First-principles data

Q: What does r2SCAN with HSE06 band edges give for Te vacancy in Ag2TeO3 in P21/c (remark: further charges may be stable)?
A: The transition level above valence band (+1/0) is 0.69 eV, the transition level below conduction band (+1/0) is 2.42 eV, the transition level above valence band (-2/-3) is 1.69 eV, the transition level below conduction band (-2/-3) is 1.43 eV, the transition level above valence band (-3/-4) is 2.08 eV and the transition level below conduction band (-3/-4) is 1.04 eV.

Q: What does DFT-HSE06 give for a hydrogen–scandium defect pair (Hᵢ–Sc_{Mg}) in B1 magnesium oxide?
A: The transition level above valence band (+2/0) is 4.02 eV and the transition level below conduction band (+2/0) is 2.52 eV.